Simulation summary

Hf5Zr4Pt18 in F-43m
functional: r2SCAN meta-GGA
cell volume V: 1822 Å³
number of formula units Z: 4

trigonal C3Ge2Si in No. 156
functional: DFT-LDA
cell volume V (6 atoms): 65.88 Å³
volume per atom: 10.98 Å³

cubic perovskite CsGeCl3
functional: PET-OMat-S (machine-learned potential)
cell volume V: 152.8 Å³
number of atoms in the cell: 5

triclinic Cu20NbO12(AsO4)7 in No. 1
functional: r2SCAN+U
cell volume V (Z = 1): 792.9 Å³

tetragonal intermetallic Ta8Rh2GaSn in No. 89
functional: r2SCAN meta-GGA
cell volume V (Z = 1): 210.8 Å³
volume per atom: 17.56 Å³

cubic Cd4Se3S in No. 221
functional: PET-OMAD-S (machine-learned potential)
cell volume V (8 atoms): 173.7 Å³

hexagonal WN (tungsten nitride) in No. 186
functional: PET-MAD-S 1.6 (machine-learned potential)
cell volume V: 47.38 Å³
number of atoms in the cell: 4

Ga4As2NSb in Pm
functional: GGA-PBE
cell volume V (Z = 1): 173.0 Å³
volume per atom: 21.63 Å³